B4C [Cm]
functional: r2SCAN meta-GGA
incompressibility: 246 GPa
experimental value: B4C (R-3m): bulk modulus = 255 GPa

GaAlAs₂ [#6], neutral arsenic self-interstitial, calculated in a cell of 48 atoms
functional: DFT (PBEsol)
remark: doubtful: the moment doesn't fit the electron count, so bands are partly filled on this k-mesh
calculated largest gap near E_F: 0.562 eV
calculated HOMO-LUMO energy gap ΔE_HL: 0.000 eV

U3Ni4Si4 [Immm], (011) surface, ending in U over Ni and Si
functional: r2SCAN meta-GGA
WF: 3.18 eV

RhSiSe [#61]
functional: r²SCAN+rVV10
shear modulus: 82 GPa
E-modulus: 206 GPa